Calculated properties

Formula & Symmetry & System & Method & Remark & Lowest optical-branch frequency at the BZ center (negative for an imaginary mode) [cm-1] \\
\hline
monoclinic Ta2Se3 & P21/m & -1% biaxial strain parallel to (010) & PET-OMat-S (machine-learned potential) & - & 68.74 \\
tetragonal Pd5SnGe & P4/mmm & - & MACE-MPA-0 (machine-learned potential) & - & 76.86 \\
cubic NiAlP & F-43m & - & SOGGA11 & - & 217.6 \\
Ni2AgGe & P4/mmm & - & HSE & doubtful: it relaxed to a cell whose proportions differ from the given one's by over 8% & -40.56 \\